1. SrPd2Zn4 (P42/mnm, No. 136): DFT-r2SCAN interband ε2 (0.5 eV) 44, interband ε2 (0.75 eV) 24, interband ε2 (1 eV) 19, interband ε2 (1.25 eV) 18, interband ε2 (1.5 eV) 14, interband ε2 (2 eV) 15